* RbYTe2 (P63/mmc), electrons: HSE06+SOC 300 K Seebeck coefficient when doped to 1e+18 carriers per cubic centimeter -527 μV/K, 300 K Seebeck coefficient when doped to 1e+19 carriers per cubic centimeter -330 μV/K, 300 K Seebeck coefficient when doped to 1e+20 carriers per cubic centimeter -149 μV/K, 300 K Seebeck coefficient when doped to 1e+21 carriers per cubic centimeter -43 μV/K
* Hf₃Sr₂O₈ (No. 12), conduction electrons: HSE06+SOC 300 K Seebeck coefficient when doped to 1e+18 carriers per cubic centimeter -577 μV/K, 300 K Seebeck coefficient when doped to 1e+19 carriers per cubic centimeter -380 μV/K, 300 K Seebeck coefficient when doped to 1e+20 carriers per cubic centimeter -192 μV/K, 300 K Seebeck coefficient when doped to 1e+21 carriers per cubic centimeter -58 μV/K
* BaZnSe₂O₈ (No. 148), conduction electrons: r²SCAN+SOC 300 K Seebeck coefficient when doped to 1e+18 carriers per cubic centimeter -405 μV/K, 300 K Seebeck coefficient when doped to 1e+19 carriers per cubic centimeter -215 μV/K, 300 K Seebeck coefficient when doped to 1e+20 carriers per cubic centimeter -70 μV/K
* LaSeF (No. 187), hole-type charge carriers: HSE06+SOC 300 K Seebeck coefficient when doped to 1e+18 carriers per cubic centimeter 474 μV/K, 300 K Seebeck coefficient when doped to 1e+19 carriers per cubic centimeter 285 μV/K, 300 K Seebeck coefficient when doped to 1e+20 carriers per cubic centimeter 141 μV/K, 300 K Seebeck coefficient when doped to 1e+21 carriers per cubic centimeter 46 μV/K
* Hg3Te2Br2 (I213), holes: r²SCAN+SOC 300 K Seebeck coefficient when doped to 1e+18 carriers per cubic centimeter 724 μV/K, 300 K Seebeck coefficient when doped to 1e+19 carriers per cubic centimeter 526 μV/K, 300 K Seebeck coefficient when doped to 1e+20 carriers per cubic centimeter 329 μV/K, 300 K Seebeck coefficient when doped to 1e+21 carriers per cubic centimeter 142 μV/K
* double half-Heusler InNi₂Ti₂Sb, conduction electrons: r²SCAN+SOC (remark: The undoped crystal's own electrons and holes change the coefficient by 10 μV/K or more up to 10¹⁹ per cm³ at 600 K and up to 10²⁰ at 900 K, and the second set's often at heavier doping and lower temperature too. Those values hang on the gap, and on giving electrons and holes the same relaxation time. HSE06 gives these bands a gap of 0.60 eV) 300 K Seebeck coefficient when doped to 1e+18 carriers per cubic centimeter -603 μV/K, 300 K Seebeck coefficient when doped to 1e+19 carriers per cubic centimeter -406 μV/K, 300 K Seebeck coefficient when doped to 1e+20 carriers per cubic centimeter -214 μV/K, 300 K Seebeck coefficient when doped to 1e+21 carriers per cubic centimeter -63 μV/K
* K₂P₂S₆ (No. 71), hole-type charge carriers: r²SCAN+SOC 300 K Seebeck coefficient when doped to 1e+18 carriers per cubic centimeter 622 μV/K, 300 K Seebeck coefficient when doped to 1e+19 carriers per cubic centimeter 424 μV/K, 300 K Seebeck coefficient when doped to 1e+20 carriers per cubic centimeter 227 μV/K, 300 K Seebeck coefficient when doped to 1e+21 carriers per cubic centimeter 53 μV/K
* Bi₂YO₄Cl (No. 123), hole-type charge carriers: r²SCAN+SOC 300 K Seebeck coefficient when doped to 1e+18 carriers per cubic centimeter 577 μV/K, 300 K Seebeck coefficient when doped to 1e+19 carriers per cubic centimeter 380 μV/K, 300 K Seebeck coefficient when doped to 1e+20 carriers per cubic centimeter 193 μV/K, 300 K Seebeck coefficient when doped to 1e+21 carriers per cubic centimeter 73 μV/K
* ZrTe (P-6m2), electrons: r²SCAN+SOC (remark: The undoped crystal's own electrons and holes change the coefficient by 10 μV/K or more up to 10²⁰ per cm³ at 300 K, up to 10²¹ at 600 K and up to 10²¹ at 900 K, and the second set's often at heavier doping and lower temperature too. Those values, of which some even have their sign reversed, hang on the overlap, and on giving electrons and holes the same relaxation time. r2SCAN can close a real gap. HSE06 gives these bands no gap) 300 K Seebeck coefficient when doped to 1e+18 carriers per cubic centimeter 38 μV/K, 300 K Seebeck coefficient when doped to 1e+19 carriers per cubic centimeter 38 μV/K, 300 K Seebeck coefficient when doped to 1e+20 carriers per cubic centimeter 30 μV/K, 300 K Seebeck coefficient when doped to 1e+21 carriers per cubic centimeter -67 μV/K
* Bi₂AgS₃Cl (No. 11), hole-type charge carriers: HSE06+SOC 300 K Seebeck coefficient when doped to 1e+18 carriers per cubic centimeter 634 μV/K, 300 K Seebeck coefficient when doped to 1e+19 carriers per cubic centimeter 437 μV/K, 300 K Seebeck coefficient when doped to 1e+20 carriers per cubic centimeter 250 μV/K, 300 K Seebeck coefficient when doped to 1e+21 carriers per cubic centimeter 85 μV/K
* Ta₂Sr₂O₇ (No. 227), conduction electrons: r²SCAN+SOC 300 K Seebeck coefficient when doped to 1e+18 carriers per cubic centimeter -550 μV/K, 300 K Seebeck coefficient when doped to 1e+19 carriers per cubic centimeter -354 μV/K, 300 K Seebeck coefficient when doped to 1e+20 carriers per cubic centimeter -178 μV/K, 300 K Seebeck coefficient when doped to 1e+21 carriers per cubic centimeter -73 μV/K
* AlMgAgF₆ (No. 163), conduction electrons: r²SCAN+SOC 300 K Seebeck coefficient when doped to 1e+18 carriers per cubic centimeter -425 μV/K, 300 K Seebeck coefficient when doped to 1e+19 carriers per cubic centimeter -232 μV/K, 300 K Seebeck coefficient when doped to 1e+20 carriers per cubic centimeter -78 μV/K
* Ca₃TeS₂ (No. 164), hole-type charge carriers: r²SCAN+SOC 300 K Seebeck coefficient when doped to 1e+18 carriers per cubic centimeter 447 μV/K, 300 K Seebeck coefficient when doped to 1e+19 carriers per cubic centimeter 255 μV/K, 300 K Seebeck coefficient when doped to 1e+20 carriers per cubic centimeter 92 μV/K, 300 K Seebeck coefficient when doped to 1e+21 carriers per cubic centimeter 20 μV/K
* rock salt PbSe, hole-type charge carriers: r²SCAN+SOC (remark: The undoped crystal's own electrons and holes change the coefficient by 10 μV/K or more up to 10¹⁸ per cm³ at 300 K, up to 10¹⁹ at 600 K and up to 10²⁰ at 900 K, and the second set's often at heavier doping and lower temperature too. Those values hang on the gap, and on giving electrons and holes the same relaxation time. r2SCAN usually makes a gap too narrow. HSE06 gives these bands a gap of 0.14 eV) 300 K Seebeck coefficient when doped to 1e+18 carriers per cubic centimeter 167 μV/K, 300 K Seebeck coefficient when doped to 1e+19 carriers per cubic centimeter 114 μV/K, 300 K Seebeck coefficient when doped to 1e+20 carriers per cubic centimeter 61 μV/K, 300 K Seebeck coefficient when doped to 1e+21 carriers per cubic centimeter 59 μV/K
* BiBa₃N (No. 194), conduction electrons: r²SCAN+SOC (remark: The undoped crystal's own electrons and holes change the coefficient by 10 μV/K or more up to 10¹⁸ per cm³ at 900 K, and the second set's often at heavier doping and lower temperature too. Those values hang on the gap, and on giving electrons and holes the same relaxation time. r2SCAN usually makes a gap too narrow. HSE06 gives these bands a gap of 0.99 eV) 300 K Seebeck coefficient when doped to 1e+18 carriers per cubic centimeter -447 μV/K, 300 K Seebeck coefficient when doped to 1e+19 carriers per cubic centimeter -262 μV/K, 300 K Seebeck coefficient when doped to 1e+20 carriers per cubic centimeter -114 μV/K, 300 K Seebeck coefficient when doped to 1e+21 carriers per cubic centimeter -49 μV/K
* PdBaTe (No. 109), hole-type charge carriers: r²SCAN+SOC (remark: The undoped crystal's own electrons and holes change the coefficient by 10 μV/K or more up to 10¹⁸ per cm³ at 600 K and up to 10¹⁹ at 900 K, and the second set's often at heavier doping and lower temperature too. Those values hang on the gap, and on giving electrons and holes the same relaxation time. r2SCAN usually makes a gap too narrow. HSE06 gives these bands a gap of 1.08 eV) 300 K Seebeck coefficient when doped to 1e+18 carriers per cubic centimeter 552 μV/K, 300 K Seebeck coefficient when doped to 1e+19 carriers per cubic centimeter 355 μV/K, 300 K Seebeck coefficient when doped to 1e+20 carriers per cubic centimeter 170 μV/K, 300 K Seebeck coefficient when doped to 1e+21 carriers per cubic centimeter 55 μV/K
* Bi₂Ge₃Te₆ (No. 160), hole-type charge carriers: r²SCAN+SOC (remark: The undoped crystal's own electrons and holes change the coefficient by 10 μV/K or more up to 10²⁰ per cm³ at 300 K, up to 10²⁰ at 600 K and up to 10²⁰ at 900 K, and the second set's often at heavier doping and lower temperature too. Those values, of which some even have their sign reversed, hang on the overlap, and on giving electrons and holes the same relaxation time. r2SCAN can close a real gap. HSE06 gives these bands no gap) 300 K Seebeck coefficient when doped to 1e+20 carriers per cubic centimeter 51 μV/K
* warwickite-type MgScO₄B, hole-type charge carriers: r²SCAN+SOC 300 K Seebeck coefficient when doped to 1e+18 carriers per cubic centimeter 700 μV/K, 300 K Seebeck coefficient when doped to 1e+19 carriers per cubic centimeter 502 μV/K, 300 K Seebeck coefficient when doped to 1e+20 carriers per cubic centimeter 305 μV/K, 300 K Seebeck coefficient when doped to 1e+21 carriers per cubic centimeter 117 μV/K
* VMg₂BiO₆ (No. 63), conduction electrons: r²SCAN+SOC 300 K Seebeck coefficient when doped to 1e+18 carriers per cubic centimeter -600 μV/K, 300 K Seebeck coefficient when doped to 1e+19 carriers per cubic centimeter -402 μV/K, 300 K Seebeck coefficient when doped to 1e+20 carriers per cubic centimeter -205 μV/K, 300 K Seebeck coefficient when doped to 1e+21 carriers per cubic centimeter -43 μV/K
* Ba2PrSbO6 (R-3), electrons: r²SCAN+SOC 300 K Seebeck coefficient when doped to 1e+18 carriers per cubic centimeter -518 μV/K, 300 K Seebeck coefficient when doped to 1e+19 carriers per cubic centimeter -322 μV/K, 300 K Seebeck coefficient when doped to 1e+20 carriers per cubic centimeter -144 μV/K, 300 K Seebeck coefficient when doped to 1e+21 carriers per cubic centimeter -39 μV/K
* BaCa2Te3 (P-3m1), holes: HSE06+SOC 300 K Seebeck coefficient when doped to 1e+18 carriers per cubic centimeter 415 μV/K, 300 K Seebeck coefficient when doped to 1e+19 carriers per cubic centimeter 233 μV/K, 300 K Seebeck coefficient when doped to 1e+20 carriers per cubic centimeter 96 μV/K
* MoV₂O₈ (No. 35), hole-type charge carriers: HSE06+SOC 300 K Seebeck coefficient when doped to 1e+18 carriers per cubic centimeter 662 μV/K, 300 K Seebeck coefficient when doped to 1e+19 carriers per cubic centimeter 464 μV/K, 300 K Seebeck coefficient when doped to 1e+20 carriers per cubic centimeter 267 μV/K, 300 K Seebeck coefficient when doped to 1e+21 carriers per cubic centimeter 84 μV/K
* Mo₂GaLiO₈ (No. 2), hole-type charge carriers: HSE06+SOC (remark: The holes are so heavy that they may hop rather than move in bands, which the calculation assumes) 300 K Seebeck coefficient when doped to 1e+18 carriers per cubic centimeter 757 μV/K, 300 K Seebeck coefficient when doped to 1e+19 carriers per cubic centimeter 559 μV/K, 300 K Seebeck coefficient when doped to 1e+20 carriers per cubic centimeter 360 μV/K, 300 K Seebeck coefficient when doped to 1e+21 carriers per cubic centimeter 158 μV/K
* Ti₈SrBa₇O₂₄ (No. 107), conduction electrons: r²SCAN+SOC 300 K Seebeck coefficient when doped to 1e+18 carriers per cubic centimeter -533 μV/K, 300 K Seebeck coefficient when doped to 1e+19 carriers per cubic centimeter -337 μV/K, 300 K Seebeck coefficient when doped to 1e+20 carriers per cubic centimeter -159 μV/K, 300 K Seebeck coefficient when doped to 1e+21 carriers per cubic centimeter -35 μV/K
* AlScSr₂S₅ (No. 36), hole-type charge carriers: HSE06+SOC 300 K Seebeck coefficient when doped to 1e+18 carriers per cubic centimeter 554 μV/K, 300 K Seebeck coefficient when doped to 1e+19 carriers per cubic centimeter 358 μV/K, 300 K Seebeck coefficient when doped to 1e+20 carriers per cubic centimeter 182 μV/K, 300 K Seebeck coefficient when doped to 1e+21 carriers per cubic centimeter 71 μV/K
* CdC₂O₄·3H₂O (No. 2), conduction electrons: r²SCAN+SOC (remark: The electrons are so heavy that they may hop rather than move in bands, which the calculation assumes) 300 K Seebeck coefficient when doped to 1e+18 carriers per cubic centimeter -752 μV/K, 300 K Seebeck coefficient when doped to 1e+19 carriers per cubic centimeter -554 μV/K, 300 K Seebeck coefficient when doped to 1e+20 carriers per cubic centimeter -355 μV/K, 300 K Seebeck coefficient when doped to 1e+21 carriers per cubic centimeter -155 μV/K
* MgCu₂SiTeSe₃ (No. 8), hole-type charge carriers: r²SCAN+SOC (remark: The undoped crystal's own electrons and holes change the coefficient by 10 μV/K or more up to 10¹⁸ per cm³ at 900 K, and the second set's often at heavier doping and lower temperature too. Those values hang on the gap, and on giving electrons and holes the same relaxation time. r2SCAN usually makes a gap too narrow. HSE06 gives these bands a gap of 1.70 eV) 300 K Seebeck coefficient when doped to 1e+18 carriers per cubic centimeter 484 μV/K, 300 K Seebeck coefficient when doped to 1e+19 carriers per cubic centimeter 293 μV/K, 300 K Seebeck coefficient when doped to 1e+20 carriers per cubic centimeter 147 μV/K, 300 K Seebeck coefficient when doped to 1e+21 carriers per cubic centimeter 83 μV/K
* ScSb₃S₆ (No. 11), hole-type charge carriers: r²SCAN+SOC (remark: The undoped crystal's own electrons and holes change the coefficient by 10 μV/K or more up to 10¹⁸ per cm³ at 900 K, and the second set's often at heavier doping and lower temperature too. Those values hang on the gap, and on giving electrons and holes the same relaxation time. r2SCAN usually makes a gap too narrow. HSE06 gives these bands a gap of 1.38 eV) 300 K Seebeck coefficient when doped to 1e+18 carriers per cubic centimeter 522 μV/K, 300 K Seebeck coefficient when doped to 1e+19 carriers per cubic centimeter 325 μV/K, 300 K Seebeck coefficient when doped to 1e+20 carriers per cubic centimeter 140 μV/K
* RhNaRb₂F₆ (No. 225), hole-type charge carriers: HSE06+SOC (remark: The holes are so heavy that they may hop rather than move in bands, which the calculation assumes) 300 K Seebeck coefficient when doped to 1e+18 carriers per cubic centimeter 811 μV/K, 300 K Seebeck coefficient when doped to 1e+19 carriers per cubic centimeter 613 μV/K, 300 K Seebeck coefficient when doped to 1e+20 carriers per cubic centimeter 414 μV/K, 300 K Seebeck coefficient when doped to 1e+21 carriers per cubic centimeter 212 μV/K
* BaMgC₂O₆ (No. 167), conduction electrons: HSE06+SOC 300 K Seebeck coefficient when doped to 1e+18 carriers per cubic centimeter -497 μV/K, 300 K Seebeck coefficient when doped to 1e+19 carriers per cubic centimeter -302 μV/K, 300 K Seebeck coefficient when doped to 1e+20 carriers per cubic centimeter -136 μV/K, 300 K Seebeck coefficient when doped to 1e+21 carriers per cubic centimeter -42 μV/K
* Ca2PO3N (Pnma), electrons: HSE06+SOC 300 K Seebeck coefficient when doped to 1e+18 carriers per cubic centimeter -422 μV/K, 300 K Seebeck coefficient when doped to 1e+19 carriers per cubic centimeter -228 μV/K, 300 K Seebeck coefficient when doped to 1e+20 carriers per cubic centimeter -80 μV/K, 300 K Seebeck coefficient when doped to 1e+21 carriers per cubic centimeter -40 μV/K
* In₂Ca₄N (No. 141), conduction electrons: r²SCAN+SOC (remark: The undoped crystal's own electrons and holes change the coefficient by 10 μV/K or more up to 10²¹ per cm³ at 300 K, up to 10²¹ at 600 K and up to 10²¹ at 900 K, and the second set's often at heavier doping and lower temperature too. Those values, of which some even have their sign reversed, hang on the overlap, and on giving electrons and holes the same relaxation time. r2SCAN can close a real gap. HSE06 gives these bands no gap) 300 K Seebeck coefficient when doped to 1e+18 carriers per cubic centimeter 12 μV/K, 300 K Seebeck coefficient when doped to 1e+19 carriers per cubic centimeter 12 μV/K, 300 K Seebeck coefficient when doped to 1e+20 carriers per cubic centimeter 11 μV/K, 300 K Seebeck coefficient when doped to 1e+21 carriers per cubic centimeter 9 μV/K